Crystal	Symmetry	Theory	Remark	Result
AgCoCu2	Pmm2, orthorhombic	GGA-PBEsol	another spin order may be lower	total spin moment 1.57 μB/formula unit
Co3Ag2Cu2	C2/m	HSE	another spin order may be lower	magnetic moment 6.15 μB per formula unit
MnCoGe	P63/mmc	HISS	-	net moment 4.51 μB/formula unit
TlV5S8	Cm	r²SCAN	-	net magnetic moment 2.00 μB/formula unit
K2CuAs	Cmcm	r2SCAN+rVV10	-	total spin moment 0.00 μB/formula unit
Mn4NiSn4	P63/mmc, hexagonal	r²SCAN	-	total spin moment 0.00 μB/formula unit
Ti2Li	P63/mmc	r²SCAN	doubtful: it relaxed to a cell whose proportions differ from the given one's by over 8%; another spin order may be lower	total magnetic moment per formula unit 2.89 μB
Fe3Ni2	P4/mmm	DFT-LDA	-	magnetic moment 8.34 μB per formula unit
AlAsBeTe	R3m, rhombohedral	HSE06+D3	-	magnetic moment per formula unit 0.00 μB
HLa2N3Sr2	R-3m, rhombohedral	HSE	-	total spin moment per formula unit 0.00 μB
Al2Ga4La3Sr	Pmmn, orthorhombic	r²SCAN	-	total magnetic moment per formula unit 0.00 μB
NSc3Sn	Pm-3m, cubic	r²SCAN	-	net magnetic moment 0.00 μB/formula unit